Calculated properties

| Formula | Symmetry | Theory | Result |
|---|---|---|---|
| trigonal BaSrPt$_{2}$P$_{2}$ | P$\bar{3}$m1, no. 164 | PET-OMat-S (machine-learned potential) | conventional cell volume 141.0 Å³; number of atoms in the cell 6 |
| triclinic AgCu$_{3}$Ga$_{4}$Se$_{8}$ | P1, no. 1 | r2SCAN+rVV10 | unit cell volume (Z = 1) 355.7 Å³ |
| orthorhombic MgCd$_{3}$S$_{4}$ | Amm2, no. 38 | DFT (PBE) | unit cell volume 404.6 Å³; number of formula units Z 2; volume per atom 25.29 Å³ |
| Na2BaCu4O8 | Immm | DFT (r2SCAN) | conventional cell volume 437.7 Å³; number of atoms in the cell 30; volume per atom 14.59 Å³ |
| hexagonal Mg$_{2}$TeSe | P$\bar{6}$m2, no. 187 | DFT (PBE) | conventional cell volume (4 atoms) 95.18 Å³ |
| monoclinic Tl$_{2}$PtS$_{3}$ | P2$_{1}$/m, no. 11 | DFT (r2SCAN) | cell volume 283.7 Å³; number of formula units Z 2 |
| orthorhombic ZrTiB$_{4}$ | Immm, no. 71 | PET-OMat-S (machine-learned potential) | cell volume V 114.1 Å³; number of formula units Z 2; volume per atom 9.508 Å³ |
| tetragonal Ti$_{4}$GeO$_{10}$ | I4$_{1}$/a, no. 88 | DFT (r2SCAN) | cell volume V (60 atoms) 674.4 Å³ |
| monoclinic CGe$_{2}$Pb$_{2}$Si$_{3}$ | C2, no. 5 | PET-MAD-S 1.6 (machine-learned potential) | volume of the unit cell 351.1 Å³; number of formula units Z 2 |
| Tl2Lu2CdTe5 | P3m1 | hybrid DFT (HSE06) | volume of the unit cell (Z = 1) 344.2 Å³; volume per atom 34.42 Å³ |
| ZnSiN2 | R-3m | vdW-DF2 | unit cell volume (hexagonal axes) 113.5 Å³; number of formula units Z 3 |
| trigonal Fe$_{2}$Co$_{3}$Ni | P3m1, no. 156 | EAM (force field) | unit cell volume 67.65 Å³; number of formula units Z 1; volume per atom 11.27 Å³ |